DFT results

tetragonal HfTi$_2$O$_6$ (I4$_1$/amd)
functional: r2SCAN+rVV10
unit cell volume (Z = 4): 438.8 Å³

orthorhombic B$_5$NAs$_4$ (Imm2)
functional: DFT-PBEsol
unit cell volume: 237.0 Å³
number of formula units Z: 2

tetragonal KNaCdSe$_2$ (I$\bar{4}$m2)
functional: r2SCAN+D3(BJ)
volume of the conventional unit cell: 273.8 Å³
number of formula units Z: 2

cubic Mo$_6$SiAs (Pm$\bar{3}$)
functional: DFT-PBE
unit cell volume (Z = 1): 119.8 Å³